MnScN2 (space group C2/m) was studied in DFT (r2SCAN) (remark: elastically unstable), where its single-crystal elastic constant C46 equals -207 GPa. Within r²SCAN+U, O₂V (space group P-1) is found to have a single-crystal elastic constant C24 of -1.2 GPa, a single-crystal elastic constant C25 of -6.1 GPa, a single-crystal elastic constant C26 of -25.8 GPa, a single-crystal elastic constant C34 of 1.5 GPa, a single-crystal elastic constant C35 of -22.5 GPa and a single-crystal elastic constant C36 of -15.3 GPa. Within DFT (r2SCAN), AuBiO₂ (space group C2/m) is found to have a single-crystal elastic constant C44 of 19.8 GPa, a single-crystal elastic constant C55 of 19.4 GPa, a single-crystal elastic constant C66 of 5.5 GPa, a single-crystal elastic constant C15 of 14.3 GPa, a single-crystal elastic constant C25 of 6.4 GPa and a single-crystal elastic constant C35 of -2.9 GPa. Within DFT (r2SCAN), Ni₂RuSe₄ (space group P-1) is found to have a single-crystal elastic constant C11 of 194 GPa, a single-crystal elastic constant C12 of 70.3 GPa, a single-crystal elastic constant C13 of 84.7 GPa, a single-crystal elastic constant C22 of 151 GPa, a single-crystal elastic constant C23 of 49.7 GPa and a single-crystal elastic constant C33 of 199 GPa. Within DFT (r2SCAN), GaIr₄La₂P₃ (space group P-4m2) is found to have a single-crystal elastic constant C11 of 232 GPa, a single-crystal elastic constant C12 of 162 GPa, a single-crystal elastic constant C13 of 141 GPa, a single-crystal elastic constant C33 of 281 GPa, a single-crystal elastic constant C44 of 89.7 GPa and a single-crystal elastic constant C66 of 77.4 GPa. Within DFT (r2SCAN), MgPt₂Rh (space group Cmmm) is found to have a single-crystal elastic constant C44 of 138 GPa, a single-crystal elastic constant C55 of 75.0 GPa and a single-crystal elastic constant C66 of 126 GPa. Within DFT (r2SCAN), Cu₃Ge₅K₂O₁₄ (space group P-1) is found to have a single-crystal elastic constant C24 of -2.6 GPa, a single-crystal elastic constant C25 of -7.8 GPa, a single-crystal elastic constant C26 of -3.9 GPa, a single-crystal elastic constant C34 of 7.5 GPa, a single-crystal elastic constant C35 of -20.3 GPa and a single-crystal elastic constant C36 of -0.5 GPa. Within r²SCAN+rVV10, C₈H₈N₁₈O₈ (space group P-1) is found to have a single-crystal elastic constant C45 of 1.9 GPa, a single-crystal elastic constant C46 of -1.8 GPa and a single-crystal elastic constant C56 of 0.7 GPa. Within DFT (r2SCAN), Ga₃LaPd (space group Cmcm) is found to have a single-crystal elastic constant C44 of 38.6 GPa, a single-crystal elastic constant C55 of 65.5 GPa and a single-crystal elastic constant C66 of 45.3 GPa. Within DFT (r2SCAN), As₄Ca₃Cu₂Fe₂ (space group P2/c) is found to have a single-crystal elastic constant C11 of 110 GPa, a single-crystal elastic constant C12 of 34.5 GPa, a single-crystal elastic constant C13 of 36.2 GPa, a single-crystal elastic constant C22 of 148 GPa, a single-crystal elastic constant C23 of 51.1 GPa and a single-crystal elastic constant C33 of 146 GPa. Within DFT (r2SCAN), L12 InZr₃ is found to have a single-crystal elastic constant C11 of 146 GPa, a single-crystal elastic constant C12 of 76.8 GPa and a single-crystal elastic constant C44 of 75.6 GPa. LaNi₂Sn₄Sr (space group Amm2) was studied in DFT (r2SCAN), where its single-crystal elastic constant C11 equals 136 GPa, its single-crystal elastic constant C12 equals 33.0 GPa, its single-crystal elastic constant C13 equals 64.1 GPa, its single-crystal elastic constant C22 equals 109 GPa, its single-crystal elastic constant C23 equals 52.7 GPa and its single-crystal elastic constant C33 equals 116 GPa. Co₃S₂Se₂V (space group Cmm2) was studied in DFT (r2SCAN), where its single-crystal elastic constant C44 equals 19.6 GPa, its single-crystal elastic constant C55 equals 14.5 GPa and its single-crystal elastic constant C66 equals 31.4 GPa. CdI2-type SiS2 (space group P-3m1) was studied in r²SCAN+rVV10, where its single-crystal elastic constant C11 equals 214 GPa, its single-crystal elastic constant C12 equals 46.3 GPa, its single-crystal elastic constant C13 equals 6.9 GPa, its single-crystal elastic constant C33 equals 32.4 GPa, its single-crystal elastic constant C44 equals 9.4 GPa and its single-crystal elastic constant C14 equals 0.2 GPa. Within DFT (r2SCAN), Cr₃Cu₂MnSe₈ (space group R-3m) is found to have a single-crystal elastic constant C11 of 119 GPa, a single-crystal elastic constant C12 of 57.9 GPa, a single-crystal elastic constant C13 of 57.4 GPa, a single-crystal elastic constant C33 of 120 GPa, a single-crystal elastic constant C44 of 29.7 GPa and a single-crystal elastic constant C14 of 1.3 GPa. Within r²SCAN+rVV10, AuCl₄Tl (space group C2/c) is found to have a single-crystal elastic constant C46 of -3.2 GPa. Within DFT (r2SCAN), Pd₂Y₃Zn (space group P-3m1) is found to have a single-crystal elastic constant C11 of 127 GPa, a single-crystal elastic constant C12 of 65.4 GPa, a single-crystal elastic constant C13 of 63.2 GPa, a single-crystal elastic constant C33 of 128 GPa, a single-crystal elastic constant C44 of 31.9 GPa and a single-crystal elastic constant C14 of 0.2 GPa. Within DFT (r2SCAN), MnRhS₄ (space group P2₁/c) is found to have a single-crystal elastic constant C46 of -2.2 GPa. suolunite (Ca2Si2O5(OH)2·H2O) (space group Fdd2) was studied in DFT (r2SCAN), where its single-crystal elastic constant C11 equals 107 GPa, its single-crystal elastic constant C12 equals 22.1 GPa, its single-crystal elastic constant C13 equals 36.2 GPa, its single-crystal elastic constant C22 equals 126 GPa, its single-crystal elastic constant C23 equals 59.3 GPa and its single-crystal elastic constant C33 equals 130 GPa. AuTa2S4 (space group Imm2) was studied in DFT (r2SCAN), where its single-crystal elastic constant C11 equals 150 GPa, its single-crystal elastic constant C12 equals 34.1 GPa, its single-crystal elastic constant C13 equals 30.1 GPa, its single-crystal elastic constant C22 equals 189 GPa, its single-crystal elastic constant C23 equals 28.3 GPa and its single-crystal elastic constant C33 equals 148 GPa. Within DFT (r2SCAN), FeLa₂RuSi₄ (space group Amm2) is found to have a single-crystal elastic constant C11 of 201 GPa, a single-crystal elastic constant C12 of 82.4 GPa, a single-crystal elastic constant C13 of 70.1 GPa, a single-crystal elastic constant C22 of 199 GPa, a single-crystal elastic constant C23 of 65.4 GPa and a single-crystal elastic constant C33 of 161 GPa. C₁₆H₁₄O₁₀ (space group P-1) was studied in r²SCAN+rVV10, where its single-crystal elastic constant C44 equals 7.8 GPa, its single-crystal elastic constant C55 equals 11.0 GPa, its single-crystal elastic constant C66 equals 16.3 GPa, its single-crystal elastic constant C14 equals 4.1 GPa, its single-crystal elastic constant C15 equals -1.2 GPa and its single-crystal elastic constant C16 equals -12.7 GPa. Within DFT (r2SCAN), double perovskite Ba₂LuO₆Sb is found to have a single-crystal elastic constant C11 of 291 GPa, a single-crystal elastic constant C12 of 78.2 GPa and a single-crystal elastic constant C44 of 86.8 GPa. Cu₂GeTe₃ (space group Imm2) was studied in r²SCAN+rVV10, where its single-crystal elastic constant C11 equals 92.1 GPa, its single-crystal elastic constant C12 equals 31.5 GPa, its single-crystal elastic constant C13 equals 53.3 GPa, its single-crystal elastic constant C22 equals 102 GPa, its single-crystal elastic constant C23 equals 42.8 GPa and its single-crystal elastic constant C33 equals 77.2 GPa. Hf₆NO (space group R-3) was studied in DFT (r2SCAN), where its single-crystal elastic constant C11 equals 268 GPa, its single-crystal elastic constant C12 equals 109 GPa, its single-crystal elastic constant C13 equals 101 GPa, its single-crystal elastic constant C33 equals 277 GPa, its single-crystal elastic constant C44 equals 102 GPa and its single-crystal elastic constant C14 equals -12.9 GPa. Within r²SCAN+U, Fe2P2O7·2H2O (space group P21/c) is found to have a single-crystal elastic constant C11 of 140 GPa, a single-crystal elastic constant C12 of 41.4 GPa, a single-crystal elastic constant C13 of 35.5 GPa, a single-crystal elastic constant C22 of 87.6 GPa, a single-crystal elastic constant C23 of 45.9 GPa and a single-crystal elastic constant C33 of 118 GPa. AsLa₆S₃Se₂ (space group C2/m) was studied in r²SCAN+rVV10, where its single-crystal elastic constant C46 equals -13.7 GPa. CuLa₂Si₃ (space group Fmmm) was studied in DFT (r2SCAN), where its single-crystal elastic constant C44 equals 69.0 GPa, its single-crystal elastic constant C55 equals 78.5 GPa and its single-crystal elastic constant C66 equals 68.4 GPa. MoO₆Rh₂ (space group P4₂/mnm) was studied in DFT (r2SCAN), where its single-crystal elastic constant C11 equals 275 GPa, its single-crystal elastic constant C12 equals 259 GPa, its single-crystal elastic constant C13 equals 204 GPa, its single-crystal elastic constant C33 equals 388 GPa, its single-crystal elastic constant C44 equals 101 GPa and its single-crystal elastic constant C66 equals 229 GPa. Within DFT (r2SCAN), CuRh₂Si₃Y₂ (space group Amm2) is found to have a single-crystal elastic constant C11 of 267 GPa, a single-crystal elastic constant C12 of 95.9 GPa, a single-crystal elastic constant C13 of 83.8 GPa, a single-crystal elastic constant C22 of 228 GPa, a single-crystal elastic constant C23 of 84.3 GPa and a single-crystal elastic constant C33 of 245 GPa. Within DFT (r2SCAN), Sm2CuAs3O (space group Pnma) is found to have a single-crystal elastic constant C11 of 155 GPa, a single-crystal elastic constant C12 of 54.7 GPa, a single-crystal elastic constant C13 of 54.1 GPa, a single-crystal elastic constant C22 of 174 GPa, a single-crystal elastic constant C23 of 59.1 GPa and a single-crystal elastic constant C33 of 157 GPa. Fe2RuIr6 (space group P-1) was studied in DFT (r2SCAN), where its single-crystal elastic constant C44 equals 141 GPa, its single-crystal elastic constant C55 equals 139 GPa, its single-crystal elastic constant C66 equals 159 GPa, its single-crystal elastic constant C14 equals -3.6 GPa, its single-crystal elastic constant C15 equals -2.5 GPa and its single-crystal elastic constant C16 equals 0.3 GPa.